Computed values

1. AuCa₆Ga₅ (Cmmm, no. 65): r2SCAN V/N 24.1 Å3/atom
2. Co₂Ti₅ZnZr₂ (P4/mbm, no. 127): r2SCAN E_f -0.18 eV/atom
3. BaHfTe₃ (Pnma, no. 62): r2SCAN+rVV10 single-crystal elastic constant C44 27.1 GPa, single-crystal elastic constant C55 22.1 GPa, single-crystal elastic constant C66 35.3 GPa
4. AsBePSn (I2₁2₁2₁, no. 24), As monovacancy (VAs): r2SCAN with HSE06 band edges (+/0) charge transition level above the VBM 0.47 eV, (+/0) charge transition level below the CBM 0.91 eV, (0/−) charge transition level above the VBM 0.87 eV, (0/−) charge transition level below the CBM 0.50 eV
5. Im-3m Mo(100) on P4/nmm HfSiS(001): r2SCAN+rVV10 work of interfacial separation 2.36 J/m^2, shortest nearest-neighbor distance across the interface 2.34 Å, contact potential difference -0.83 eV
6. In₅MgY₆ (Cmmm, no. 65): r2SCAN reflectivity (450 nm) 60 %, reflectivity (550 nm) 58 %, reflectivity (633 nm) 60 %, reflectivity (650 nm) 60 %
7. CoNiSiTi (F4̄3m, no. 216): r2SCAN interband imaginary permittivity ε″ at 0.5 eV 41, interband imaginary permittivity ε″ at 0.75 eV 45, interband imaginary permittivity ε″ at 1 eV 53, interband imaginary permittivity ε″ at 1.25 eV 24, interband imaginary permittivity ε″ at 1.5 eV 18, interband imaginary permittivity ε″ at 2 eV 11
8. C₄Cl₂F₆N₄PS₄ (C2/c, no. 15): r2SCAN+rVV10 shifted to the HSE06 gap static refractive index n(0) 2.11, high-frequency dielectric constant 4.45, n at 589 nm 2.59, optical birefringence (λ → ∞) 1.071
9. GeMoSiTi (Pmm2, no. 25): PET-OMAD-S (machine-learned potential) V/N 15.2 Å3/atom
10. C₄HfSi₂V (P3m1, no. 156): LDA (remark: doubtful: it includes the strain energy of another functional's geometry) E_f -0.03 eV/atom
11. Sc2Rh4GaGe (P4/mmm): r2SCAN rhodium electric field gradient (Vzz) 0.90 ×10²¹ V/m², ηQ(Rh) 0.50, gallium electric field gradient (Vzz) -0.11 ×10²¹ V/m², ηQ(Ga) 0.00, modulus of the gallium nuclear quadrupole coupling e²Qq/h 0.440 MHz, highest-frequency Ga NQR line 0.220 MHz
12. HfLa₂N₂Se₂ (I4/mmm, no. 139): r2SCAN E_f -2.08 eV/atom
13. Np₂PaS₆Tl₃ (C2/m, no. 12): r2SCAN+rVV10 shortest Pa–S bond length 2.76 Å, shortest Np–S bond length 2.81 Å, shortest Tl–S bond length 3.22 Å
14. orthorhombic FeNdO₃: PBE+U (remark: in its own antiferromagnetic order; 4f moments left out) magnetic moment 0.00 μB per atom
15. In5Ga2AsSb6 (Cm), Ge substituting for Ga (next to 1 As and 3 Sb), 1 in 6: r2SCAN (remark: doubtful) ΔE_sub 0.90 eV
16. P-4m2 AlGaAs2(100) [zincblende (110)] on F-43m GaAs(110): r2SCAN+rVV10 with HSE06 band edges valence band lineup (film measured from the substrate) -0.285 eV, conduction band lineup (film measured from the substrate) 0.159 eV [measured: the interface of GaAs with Ga0.5Al0.5As: valence band offset 210 meV, or 0.21 eV (GaAs's edge is the higher, deduced from modulation-doped p-channel heterojunction)]
17. La2PdO2 (I4/mmm): r2SCAN compression modulus 65 GPa
18. HRb₂SbSn (P2₁/m, no. 11): r2SCAN+rVV10 splitting of the top two valence bands 0.90 eV
19. FeNbO3F (P21/m): r2SCAN+U largest local spin moment inside an integration sphere 3.36 μB
20. CHCuN₇ (P2₁2₁2₁, no. 19): r2SCAN+rVV10 single-crystal elastic constant C11 48.5 GPa, single-crystal elastic constant C12 10.9 GPa, single-crystal elastic constant C13 14.2 GPa, single-crystal elastic constant C22 41.7 GPa, single-crystal elastic constant C23 27.8 GPa, single-crystal elastic constant C33 46.9 GPa
21. MnCoRh2 (P4/mmm): r2SCAN density of states at the Fermi level 0.62 per eV per atom
22. MnAg2Au8 (C2/m): r2SCAN single-crystal elastic constant C44 42.0 GPa, single-crystal elastic constant C55 22.9 GPa, single-crystal elastic constant C66 41.1 GPa, single-crystal elastic constant C15 -5.9 GPa, single-crystal elastic constant C25 1.0 GPa, single-crystal elastic constant C35 7.2 GPa
23. ScSrTe₄Y(111) slab (P2/m, no. 10), top layer Te, then SrYScTe₂, from the bulk band edges: r2SCAN+rVV10 surface electron affinity χ 4.14 eV
24. GaN₂Ti₃ (P6₃/mmc, no. 194): r2SCAN V/N 11.8 Å3/atom